1. cubic Fr₂RbInI₆ (francium rubidium indium iodide) (Fm3̄m): r2SCAN+rVV10 mean Bader basin volume (Fr) 52.3 Å³, mean Bader basin volume (Rb) 26.3 Å³, mean Bader basin volume (In) 17.0 Å³, mean Bader basin volume (I) 56.4 Å³
2. orthorhombic intermetallic Sr₃Ni₂ (Cmmm): r²SCAN mean Bader basin volume (Sr) 31.4 Å³, mean Bader basin volume (Ni) 30.2 Å³
3. AgIn2Te4 (I-4): r2SCAN+rVV10 mean Bader basin volume (Ag) 24.5 Å³, mean Bader basin volume (In) 24.5 Å³, mean Bader basin volume (Te) 40.1 Å³
4. orthorhombic intermetallic Cr₆Rh₅Ir (Immm): r²SCAN mean Bader basin volume (Cr) 10.3 Å³, mean Bader basin volume (Rh) 16.6 Å³, mean Bader basin volume (Ir) 18.6 Å³
5. monoclinic intermetallic Cs₃KAu₂Bi₂ (Pm): r2SCAN+rVV10 mean Bader basin volume (Cs) 40.7 Å³, mean Bader basin volume (K) 25.8 Å³, mean Bader basin volume (Au) 35.8 Å³, mean Bader basin volume (Bi) 52.9 Å³
6. monoclinic ZrGe₂O₆ (C2/c): r²SCAN mean Bader basin volume (Zr) 10.5 Å³, mean Bader basin volume (Ge) 7.6 Å³, mean Bader basin volume (O) 16.5 Å³
7. tetragonal TlTe (thallium telluride) (I4/mcm): r2SCAN+rVV10 mean Bader basin volume (Tl) 29.3 Å³, mean Bader basin volume (Te) 35.9 Å³
8. monoclinic intermetallic Ir₂Ga₅ (C2/c): r²SCAN mean Bader basin volume (Ir) 21.6 Å³, mean Bader basin volume (Ga) 14.0 Å³
9. orthorhombic Zr₃PdSb₇ (zirconium palladium antimonide) (Pnma): r²SCAN mean Bader basin volume (Zr) 15.6 Å³, mean Bader basin volume (Pd) 19.6 Å³, mean Bader basin volume (Sb) 27.4 Å³
10. monoclinic Cs₂H₂Po (C2/c): r2SCAN+rVV10 mean Bader basin volume (Cs) 44.0 Å³, mean Bader basin volume (H) 11.7 Å³, mean Bader basin volume (Po) 70.0 Å³
11. monoclinic C₅H₅ClN₂ (P2₁/c): r2SCAN+rVV10 mean Bader basin volume (C) 9.8 Å³, mean Bader basin volume (H) 5.3 Å³, mean Bader basin volume (N) 16.4 Å³, mean Bader basin volume (Cl) 29.6 Å³
12. tetragonal intermetallic Sc₃RhPd₂ (P4/mmm): r²SCAN mean Bader basin volume (Sc) 10.6 Å³, mean Bader basin volume (Rh) 24.1 Å³, mean Bader basin volume (Pd) 24.3 Å³
13. tetragonal Sr₂Pd₃CuSb₄ (strontium palladium copper antimonide) (P4̄m2): r²SCAN mean Bader basin volume (Sr) 19.6 Å³, mean Bader basin volume (Pd) 22.7 Å³, mean Bader basin volume (Cu) 16.8 Å³, mean Bader basin volume (Sb) 27.1 Å³
14. triclinic Bi₁₁Co₂O₂₀ (bismuth cobalt oxide) (P1): r2SCAN+U mean Bader basin volume (Bi) 20.2 Å³, mean Bader basin volume (Co) 9.7 Å³, mean Bader basin volume (O) 14.4 Å³
15. tetragonal La₈Si₅Sb (I4̄): r²SCAN mean Bader basin volume (La) 24.9 Å³, mean Bader basin volume (Si) 35.4 Å³, mean Bader basin volume (Sb) 40.6 Å³
16. monoclinic intermetallic NiPd₂Pt₃ (C2/c): r²SCAN mean Bader basin volume (Ni) 10.6 Å³, mean Bader basin volume (Pd) 14.2 Å³, mean Bader basin volume (Pt) 16.2 Å³